| Crystal | Symmetry | Method | Bulk modulus [GPa] |
|---|---|---|---|
| tetragonal Mg$_{4}$Au$_{5}$Bi | P4/mmm, #123 | DFT-r2SCAN | 86 |
| orthorhombic RbP$_{5}$ | Pmc2$_{1}$, #26 | r2SCAN+rVV10 | 26 |
| rhombohedral PdCrO$_{2}$ | R-3m, #166 | LAK, Reuss's bound, as under hydrostatic pressure | 168 |
| triclinic Rb$_{2}$Ti$_{4}$H$_{3}$F$_{21}$ | P-1, #2 | DFT-r2SCAN | 12 |
| monoclinic C$_{9}$H$_{5}$BrO$_{2}$ | P2$_{1}$, #4 | r2SCAN+rVV10 | 14 |
| Rb3GeS3 | C2/m | r2SCAN+rVV10 | 23 |
| orthorhombic Ti$_{5}$CoPd$_{4}$ | Pmm2, #25 | DFT-r2SCAN | 158 |
| tetragonal Cs$_{3}$GeF$_{7}$ | P4/mbm, #127 | DFT-r2SCAN | 26 |